DFT results

When MgBe3Se4 (Pm, #6) is calculated with r2SCAN+rVV10, the cell volume V is 153.5 Å³, the number of formula units Z is 1 and the volume per atom is 19.19 Å³.
When Hf2NbMoN4 (P-6m2, #187) is calculated with PET-OMAD-S (machine-learned potential), the cell volume V is 85.61 Å³ and the number of formula units Z is 1.
We ran HSE06 on Hf3GeO8 (I-42m) and found that its unit cell volume is 259.0 Å³ and its number of formula units Z is 2.
We ran PBE on Mg2CdZnS4 (Pm, #6) and found that its volume of the unit cell is 184.5 Å³ and its number of formula units Z is 1.
When Sc3Ir2Sn (P4/mmm) is calculated with HSE06, the unit-cell volume (Z = 1) is 112.2 Å³.
We ran r²SCAN on PdSbAs (P2_13, #198) and found that its conventional cell volume (12 atoms) is 247.7 Å³.
We ran PBEsol on CaMgAg5 (I-4m2, #119) and found that its unit-cell volume is 268.6 Å³ and its number of atoms in the cell is 14.
We ran HSE06 on MgZnAl (I4mm, #107) and found that its cell volume (Z = 2) is 105.9 Å³ and its volume per atom is 17.65 Å³.